Simulation summary

| crystal | space group | case | method | remark | result |
|---|---|---|---|---|---|
| LiZn (111) [Fd-3m]/MgS (100) [Fm-3m] interface | - | - | r2SCAN+rVV10 | this method failed a lab check: work of separation | work of separation 0.59 J/m² |
| GaRuNiNb | I-4m2 | - | r2SCAN meta-GGA | - | nearest neighbours (Nb–Ni) 2.67 Å; nearest neighbours (Nb–Ru) 2.67 Å; nearest neighbours (Ni–Ga) 2.67 Å |
| Nb2Mg3O8 | Cmce | O self-interstitial, in the growth limit that most favours this defect | r2SCAN with HSE06 band edges | - | formation energy with Fermi level in mid gap 2.54 eV |
| VNiPd | Imm2 | - | r2SCAN meta-GGA | - | bulk modulus 204 GPa |